Task: estimate the DFT-r2SCAN result for MgSnMoO6 in P42nm.
Answer: electrons per atom (filled shells, Sn 5s) 0.6, band centre from the valence band top (filled shells, Sn 5s) -6.83 eV, electrons per atom (filled shells, Sn 5p) 0.8, band centre from the valence band top (filled shells, Sn 5p) -4.45 eV, electrons per atom (filled shells, Mo 4d) 3.3 and band centre from the valence band top (filled shells, Mo 4d) -4.63 eV

Task: estimate the DFT-r2SCAN result for ScRh$_{2}$Sb in I4/mmm.
Answer: electrons per atom (filled shells, Sc 3d) 1.9, band centre from the Fermi level (filled shells, Sc 3d) -2.94 eV, electrons per atom (filled shells, Rh 4d) 8.5, band centre from the Fermi level (filled shells, Rh 4d) -2.94 eV, electrons per atom (filled shells, Sb 5s) 1.5 and band centre from the Fermi level (filled shells, Sb 5s) -11.09 eV

Task: estimate the DFT-r2SCAN result for Cu2Zn4Al in Cmmm.
Answer: electrons per atom (filled shells, Cu 3d) 9.8, band centre from the Fermi level (filled shells, Cu 3d) -3.80 eV, electrons per atom (filled shells, Zn 3d) 10, band centre from the Fermi level (filled shells, Zn 3d) -8.16 eV, electrons per atom (filled shells, Al 3p) 2.9 and band centre from the Fermi level (filled shells, Al 3p) -4.32 eV

Task: estimate the DFT-r2SCAN result for LiEuGdS$_{3}$ in C2/m.
Answer: electrons per atom (filled shells, S 3p) 4.8 and band centre from the Fermi level (filled shells, S 3p) -3.80 eV

Q: What does DFT-r2SCAN give for ScTa2Co9 in R-3m?
A: The electrons per atom (filled shells, Sc 3d) is 1.9, the band centre from the Fermi level (filled shells, Sc 3d) is -2.49 eV, the electrons per atom (filled shells, Ta 5d) is 4.2, the band centre from the Fermi level (filled shells, Ta 5d) is -2.58 eV, the electrons per atom (filled shells, Co 3d) is 7.8 and the band centre from the Fermi level (filled shells, Co 3d) is -2.84 eV.

Q: What does DFT-r2SCAN give for LiTe$_{2}$F$_{9}$ in P-1?
A: The electrons per atom (filled shells, Te 5s) is 1.6, the band centre from the valence band top (filled shells, Te 5s) is -7.59 eV, the electrons per atom (filled shells, Te 5p) is 1.5, the band centre from the valence band top (filled shells, Te 5p) is -4.69 eV, the electrons per atom (filled shells, F 2p) is 5.6 and the band centre from the valence band top (filled shells, F 2p) is -3.13 eV.

Task: estimate the DFT-r2SCAN result for La$_{2}$ScRh$_{4}$Sn$_{3}$ in P-4m2.
Answer: electrons per atom (filled shells, Rh 4d) 8.5, band centre from the Fermi level (filled shells, Rh 4d) -2.42 eV, electrons per atom (filled shells, Sn 5s) 1.3, band centre from the Fermi level (filled shells, Sn 5s) -7.98 eV, electrons per atom (filled shells, Sn 5p) 2.7 and band centre from the Fermi level (filled shells, Sn 5p) -2.96 eV

Task: estimate the DFT-r2SCAN result for MgAg7In4 in P-1.
Answer: electrons per atom (filled shells, Ag 4d) 9.8, band centre from the Fermi level (filled shells, Ag 4d) -5.17 eV, electrons per atom (filled shells, In 5s) 1.2, band centre from the Fermi level (filled shells, In 5s) -6.15 eV, electrons per atom (filled shells, In 5p) 2.6 and band centre from the Fermi level (filled shells, In 5p) -3.28 eV

Task: estimate the DFT-r2SCAN result for LaSc$_{3}$Ni$_{8}$ in P3m1.
Answer: electrons per atom (filled shells, La 5d) 2.9, band centre from the Fermi level (filled shells, La 5d) -2.76 eV, electrons per atom (filled shells, La 4f) 0.3, band centre from the Fermi level (filled shells, La 4f) -1.90 eV, electrons per atom (filled shells, Sc 3d) 1.9 and band centre from the Fermi level (filled shells, Sc 3d) -2.30 eV

Q: What does DFT-r2SCAN give for Rh$_{2}$CuZn in Cm?
A: The electrons per atom (filled shells, Rh 4d) is 8.5, the band centre from the Fermi level (filled shells, Rh 4d) is -2.64 eV, the electrons per atom (filled shells, Cu 3d) is 9.7, the band centre from the Fermi level (filled shells, Cu 3d) is -2.83 eV, the electrons per atom (filled shells, Zn 3d) is 10 and the band centre from the Fermi level (filled shells, Zn 3d) is -7.26 eV.

Q: What does DFT-r2SCAN give for Rb$_{2}$CuAsO$_{4}$ in P2$_{1}$/m?
A: The electrons per atom (filled shells, As 4p) is 1.2, the band centre from the valence band top (filled shells, As 4p) is -5.81 eV, the electrons per atom (filled shells, O 2p) is 5.1 and the band centre from the valence band top (filled shells, O 2p) is -3.64 eV.

Q: What does r2SCAN+rVV10 give for Zn$_{3}$PBr$_{2}$F in Pm?
A: The electrons per atom (filled shells, Zn 3d) is 10, the band centre from the valence band top (filled shells, Zn 3d) is -6.51 eV, the electrons per atom (filled shells, P 3p) is 4.7, the band centre from the valence band top (filled shells, P 3p) is -2.02 eV, the electrons per atom (filled shells, Br 4p) is 5.6 and the band centre from the valence band top (filled shells, Br 4p) is -3.40 eV.

Q: What does r2SCAN+rVV10 give for Ni$_{2}$Te in P-3m1?
A: The electrons per atom (filled shells, Ni 3d) is 8.9, the band centre from the Fermi level (filled shells, Ni 3d) is -1.95 eV, the electrons per atom (filled shells, Te 5s) is 1.8, the band centre from the Fermi level (filled shells, Te 5s) is -12.29 eV, the electrons per atom (filled shells, Te 5p) is 4.3 and the band centre from the Fermi level (filled shells, Te 5p) is -4.34 eV.

Task: estimate the DFT-r2SCAN result for Y$_{4}$RuIn$_{3}$ in P4/mmm.
Answer: electrons per atom (filled shells, Y 4d) 2.1, band centre from the Fermi level (filled shells, Y 4d) -1.95 eV, electrons per atom (filled shells, Ru 4d) 7.4, band centre from the Fermi level (filled shells, Ru 4d) -1.90 eV, electrons per atom (filled shells, In 5s) 1.2 and band centre from the Fermi level (filled shells, In 5s) -5.82 eV

Q: What does DFT-r2SCAN give for SrPt$_{6}$Au$_{6}$ in Immm?
A: The electrons per atom (filled shells, Pt 5d) is 9.1, the band centre from the Fermi level (filled shells, Pt 5d) is -2.94 eV, the electrons per atom (filled shells, Au 5d) is 9.7 and the band centre from the Fermi level (filled shells, Au 5d) is -4.04 eV.

Q: What does r2SCAN+rVV10 give for Bi$_{3}$AsSe$_{2}$ in C2/c?
A: The electrons per atom (filled shells, Bi 6s) is 1.9, the band centre from the Fermi level (filled shells, Bi 6s) is -11.18 eV, the electrons per atom (filled shells, Bi 6p) is 2.6, the electrons per atom (filled shells, As 4s) is 1.8, the band centre from the Fermi level (filled shells, As 4s) is -10.98 eV and the electrons per atom (filled shells, As 4p) is 3.6.